{"compound": "thorium tritelluride", "space_group": "P2_1/m", "system": "evaluated at temperature T = 300 K", "method": "r²SCAN+rVV10", "frequency below which phonons contribute 50% of κL [cm^-1]": 28, "frequency below which phonons contribute 90% of κL [cm^-1]": 66}
{"compound": "VTl2F4", "space_group": "I4/mmm", "system": "(001)-plane biaxial strain: +1.6%", "method": "PET-OMat-S (machine-learned potential)", "frequency of the lowest Γ-point optical mode (negative values denote imaginary frequencies) [cm^-1]": 28.64}
{"compound": "C14H14N2NiO5S2", "space_group": "P-1", "method": "r²SCAN+rVV10", "Curie–Weiss temperature [K]": -0.43}
{"compound": "orthorhombic caesium lead bromide", "method": "AM05", "c33 [GPa]": 21.2, "c44 [GPa]": 5.2, "c66 [GPa]": 6.1}
{"compound": "rhombohedral CuInO2(01-12) contacted by tetragonal V3S(110)", "method": "r²SCAN+rVV10 with HSE06 band edges", "remark": "this method failed a lab check: a barrier's change between two metals on one substrate", "ΦBn [eV]": 0.23, "ΦBp [eV]": 1.46}
{"compound": "InZrTaO6", "space_group": "P-31c", "method": "DFT (r2SCAN)", "computed direct band gap deformation potential ∂Eg,dir/∂ln V [eV]": -3.39, "inverse volume compressibility [GPa]": 166}
{"compound": "Cr5Te4Se4", "space_group": "C2/m", "method": "DFT (r2SCAN)", "density of states at the Fermi energy including spin-orbit interaction [per eV per atom]": 0.32}
{"compound": "HfPt", "space_group": "P-3m1", "system": "non-spin-polarized", "method": "DFT (r2SCAN)", "E_f [eV/atom]": -1.1, "measured": "HfPt (phase not stated): formation enthalpy -226.7 kJ/mol (crystal structure not reported)"}